Hg₂BeTe₃ (Cmc2₁); r2SCANh; computed VBM–CBM gap 1.26 eV